Computed values

When BeSnP2 (I-42d) is calculated with PBEsol, the unit-cell volume is 312.5 Å³ and the number of formula units Z is 4.